First-principles data

According to r2SCAN meta-GGA, cubic Lu3CdN in Pm-3m, cubic has a magnetic moment of 0.00 μB per formula unit. According to r2SCAN+rVV10, 1T-ZrS2 has a magnetic moment of 0.00 μB per formula unit. According to DFT (PBE), cubic Ni4Zn3Al in Im-3m, cubic has a magnetic moment of 0.00 μB per formula unit. According to DFT (PBE), monoclinic MnSnSb2O8 in C2/m, monoclinic (remark: another spin order may be lower) has a magnetic moment of 4.65 μB per formula unit. According to r2SCAN meta-GGA, orthorhombic HfTi5Pd6 in Cmmm, orthorhombic has a magnetic moment of 0.32 μB per formula unit. According to r2SCAN meta-GGA, Li6Zn9N8 in Imm2 has a magnetic moment of 0.00 μB per formula unit. At the r2SCAN+rVV10 level, tetragonal Au2MnGeS4 in I-4, tetragonal shows a magnetic moment of 0.00 μB per formula unit. According to r2SCAN+rVV10, Cs2RuBr2F4 in Fmmm has a magnetic moment of 0.00 μB per formula unit. According to r2SCAN+rVV10, ZrNBr in R-3m has a magnetic moment of 0.00 μB per formula unit. At the r2SCAN meta-GGA level, monoclinic W15MoB16 in C2, monoclinic shows a magnetic moment of 0.00 μB per formula unit. At the r2SCAN meta-GGA level, hexagonal Zr4Zn3 in P6/mmm, hexagonal (remark: the magnetic order is undecided) shows a magnetic moment of 0.00 μB per formula unit. At the DFT-LDA level, tetragonal NiZrGeAs in P4/nmm, tetragonal shows a magnetic moment of 0.00 μB per formula unit. At the r2SCAN meta-GGA level, wurtzite-kesterite Cu2ZnSiSe4 shows a magnetic moment of 0.00 μB per formula unit. At the DFT (PBEsol) level, orthorhombic ZrFeH2 in Cmcm, orthorhombic shows a magnetic moment of 0.00 μB per formula unit. At the DFT (PBE) level, CrMoC2 in P4/mmm (remark: another spin order may be lower) shows a magnetic moment of 1.93 μB per formula unit. According to r2SCAN+rVV10, orthorhombic BaTeF6 in P212121, orthorhombic has a magnetic moment of 0.00 μB per formula unit. According to r2SCAN meta-GGA, KBa2SrTi2Ta2O12 in P63/mmc has a magnetic moment of 0.00 μB per formula unit. At the DFT (PBEsol) level, monoclinic WTi3O8 in C2/m, monoclinic (remark: doubtful: the run may have ended in a false, metastable or unconverged electronic or spin state; other calculations of this phase find no net moment) shows a magnetic moment of 0.77 μB per formula unit. At the r2SCAN meta-GGA level, orthorhombic LaYGaSn in Amm2, orthorhombic shows a magnetic moment of 0.00 μB per formula unit. At the DFT (PBEsol) level, BiS in Fm-3m shows a magnetic moment of 0.00 μB per formula unit. According to r2SCAN meta-GGA, monoclinic Cs3CuMgSF4 in P21/m, monoclinic has a magnetic moment of 0.00 μB per formula unit. According to DFT (PBEsol), cubic ScMnRhPt in F-43m, cubic has a magnetic moment of 4.63 μB per formula unit. According to r2SCAN meta-GGA, monoclinic Ta3NbGeC3S in C2/m, monoclinic has a magnetic moment of 0.00 μB per formula unit. According to RPBE, Fe2SnGe in P-6m2 (remark: another spin order may be lower) has a magnetic moment of 3.13 μB per formula unit.